DFT results

Q: What does DFT (PBEsol) give for BaCa3O4 in P63/mmc?
A: The cell volume V is 247.6 Å³, the number of atoms in the cell is 16 and the volume per atom is 15.48 Å³.

Task: estimate the DFT (r2SCAN) result for HoCd4 in #74.
Answer: unit-cell volume 458.0 Å³ and number of formula units Z 4

Task: estimate the BEEF-vdW result for Nb6CoRh in #200.
Answer: unit cell volume 135.0 Å³ and number of atoms in the cell 8

Q: What does vdW-DF2 give for Rb2CdF4 in #139?
A: The cell volume V (Z = 2) is 291.7 Å³.

Task: estimate the SOGGA result for Ag2POF5 in Imm2.
Answer: cell volume V (Z = 2) 285.3 Å³ and volume per atom 15.85 Å³

Q: What does r²SCAN+rVV10 give for AuTeI in #14?
A: The unit-cell volume (Z = 4) is 406.3 Å³.

Q: What does DFT (r2SCAN) give for beta-Si3N4?
A: The unit cell volume (Z = 2) is 145.6 Å³.

Task: estimate the r²SCAN+U result for Sr2CoNbO6 in #225.
Answer: unit-cell volume (Z = 4) 469.2 Å³ and volume per atom 11.73 Å³